DFT results

* NiRuGeSi (No. 1), (4+4) SL: DFT (PBE) mean Ni–neighbor distance (13 nearest neighbors) 2.674 Å